Simulation summary

compound  space group  case  theory  remark  result  measured
Hf12ZrN7  R-3, #148  -  r²SCAN  -  plasma frequency 2.21 eV; rms Fermi velocity 2.24 ×10⁵ m/s; resistivity times mean free path 24.2 ×10⁻¹⁶ Ω m²; lowest plasma frequency 2.05 eV; highest plasma frequency 2.51 eV; resistivity times mean free path along best axis 19.0 ×10⁻¹⁶ Ω m²  -
C8HCsN4O2  P-1, #2  -  r2SCAN + spin-orbit coupling  -  undoped carriers of each sign (900 K) 2.1e+16 per cm³  -
Hf2V3Al  R-3m  -  r²SCAN  -  plasma frequency 1.71 eV; rms Fermi velocity 1.37 ×10⁵ m/s; resistivity times mean free path 24.8 ×10⁻¹⁶ Ω m²; lowest plasma frequency 1.67 eV; highest plasma frequency 1.79 eV; resistivity times mean free path along best axis 22.9 ×10⁻¹⁶ Ω m²  -
Cs3PdCl5  P4/mbm, #127  -  r2SCAN + spin-orbit coupling  -  valence spin splitting 0.00 meV; valence spin splitting coefficient α 0.00 eV Å; conduction spin splitting 0.00 meV; conduction spin splitting coefficient α 0.00 eV Å  -
ZnHg3S4  I-42m, #121  -  HSE  -  calculated smallest direct gap 0.970 eV  -
Ti3VIr2  P-3m1, #164  -  r²SCAN  -  Curie temperature 393 K; mean field temperature 475 K; Curie Weiss temperature 475 K; magnon bandwidth 332 meV  -
AgGa(SeO4)2  P-3, #147  -  r²SCAN  -  electrons per atom (filled shells, Se 4p) 1.4; band centre from the valence band top (filled shells, Se 4p) -5.93 eV; electrons per atom (filled shells, O 2p) 4.8; band centre from the valence band top (filled shells, O 2p) -2.87 eV  -
ZnGaON  Pca2_1, #29  -  r²SCAN  -  hole mass (along c) 1.0 m_e; hole mass (along a) 1.1 m_e; hole mass (along b) 3.3 m_e  -
rhombohedral gallium oxide (01-12)/Ba3P2O8(0001)  -  -  r2SCAN+rVV10 with HSE06 band edges  -  valence offset (film less substrate) -0.646 eV; conduction offset (film less substrate) -3.07 eV  -
film of titanium monoboride (001) on silicon(100)  -  -  r2SCAN+rVV10 with HSE06 band edges  this method failed a lab check: a barrier's change between two metals on one substrate  electron barrier 0.466 eV; hole barrier 0.650 eV  -
Mg2Pt3O8  C2/m, #12  F(O) center, 4i, frac. coords. 0.4 0 0.63, atomic μ fixed by the host's decomposition phases  r2SCAN with HSE06 band edges  further charges may be stable  formation energy with Fermi level at valence band top (charge +1) 0.73 eV; formation energy with Fermi level at valence band top (charge 0) 2.21 eV; formation energy with Fermi level at valence band top (charge -1) 4.46 eV  -
BaY2Te4  Pnma, #62  -  r2SCAN+rVV10  -  calculated band gap 1.08 eV  -
YRh2GeSi  I4mm, #107  -  r²SCAN  -  unscreened plasma energy of free electrons 4.20 eV; least unscreened plasma energy over polarisations 3.57 eV; lowest plasmon 15.09 eV; plasmonic quality −ε1/ε2 at 633 nm 0.08; sunlight absorbed by an opaque piece 43 %; daylight through a 10 nm film 31 %  -
Sr3B2S6  C2/c, #15  Cl(S) center, 8f site at (0.22, 0.31, 0.78)  r2SCAN with HSE06 band edges  -  transition level above valence band (+1/0) 2.20 eV; transition level below conduction band (+1/0) 1.10 eV  -
SrAu3In3  Pmmn, #59  -  PBEsol + spin-orbit coupling  -  plasma energy 4.4 eV; root mean square Fermi speed 0.68 ×10⁶ m/s; states of both spins at Fermi level 0.36 per eV per atom; electron phonon coupling lambda 0.41; transport electron phonon coupling 0.41; phonon energy below which half of the transport coupling lies 6.7 meV  -
HfVSi  P4/nmm, #129  -  PBEsol+DMFT  -  largest lasting moment of a d shell in the paramagnet 0.186 μB; largest instantaneous moment of a d shell 1.836 μB; mass enhancement of the quasiparticles 1.183  -
MgMnFe2C  P4/mmm, #123  -  r²SCAN  -  net magnetic moment 0.00 μB/atom  -
Li2ScNpF8  C2, #5  -  r²SCAN  -  energy above hull 40 meV/atom; cohesive energy 5.39 eV/atom; density 5.21 g/cm³; formation energy with spin-orbit coupling -3.809 eV/atom  -
La2CuZn  P4/mmm  -  r²SCAN  -  interband ε2 (3 eV) 8.5; interband ε2 (5 eV) 6.3  -
ZnIn2SnSb4  I-42m  interstitial Na  a hydrogen-like model (on r2SCAN's band mass)  a hydrogen-like estimate  defect's donor level, below the conduction-band bottom 0.00 eV; defect's deepest level, from the nearer band edge 0.00 eV  -
MgIn4SnSe8  R3m  at 300 K  r2SCAN+rVV10  metallic, and in good metals electrons carry most of the heat; the lattice part leaves out scattering by electrons, so may be too high  lattice thermal conductivity within one 100 nm grain (a) 0.91 W/(m K); lattice thermal conductivity within one 100 nm grain (b) 0.91 W/(m K); lattice thermal conductivity within one 100 nm grain (c) 0.89 W/(m K)  -
Cs8Ta6O19  I4/m, #87  calculated at 300 K  r²SCAN  -  cubic forces at classical thermal displacements percent of harmonic 16; four phonon percent of heat carrying phonons scattering 15; tunnelling percent of conductivity 30  -
Nb2Co2InSb  I-42d, #122  -  r²SCAN  -  energy above hull 0.0 meV/atom; cohesive energy 4.81 eV/atom; density 8.62 g/cm³; formation energy with spin-orbit coupling -0.264 eV/atom  -
KAsH4  C2, #5  -  HSE  doubtful: it includes the strain energy of another functional's geometry  formation energy 0.03 eV/atom  -
YCoF5  C2/c, #15  -  r2SCAN+U  without LO-TO splitting  highest zone-center phonon frequency 550 cm-1  -
Tl3AsS3  R3m, #160  -  r2SCAN+rVV10  -  shear modulus 9.7 GPa; Young's modulus 25.9 GPa; Poisson ratio 0.33; density 7.04 g/cm³; hydrostatic bulk modulus 25.9 GPa; universal anisotropy index 0.17  density 7.18 g/cm³ (ellisite, calculated from X-ray cell)
InGa4BSb6  P3m1, #156  -  PET-MAD-S 1.6+D3(BJ) (machine-learned potential)  -  elastic constant C44 26.64 GPa; Poisson's ratio (Hill average) 0.263; Vickers hardness (empirical estimate) 4.585 GPa; longitudinal speed of sound in a polycrystal 4.067 km/s; transverse speed of sound in a polycrystal 2.306 km/s; elastic Debye temperature 252.9 K  -
ScAgCuSi  F-43m, #216  -  HSEsol  -  volume 15.3 Å³/atom  -
Lu3Y13O24  C2, #5  -  r²SCAN  -  strongest Raman line 376 cm-1; strongest Raman line percent of area 22; strongest Raman line efficiency 43 ×10⁻⁹ per cm per sr; total Raman efficiency 190 ×10⁻⁹ per cm per sr; mean electronic permittivity 3.77  -
Zn3GeP2Se2  Pm, #6  -  r2SCAN+rVV10  -  bulk modulus 75 GPa  -
CeRuH5  Immm, #71  -  r²SCAN  -  nearest neighbours (Ru–H) 1.69 Å; nearest neighbours (Ce–H) 2.50 Å  -
HgBe4TeSe3  P3m1, #156  -  HSE  -  calculated least direct gap 2.05 eV  -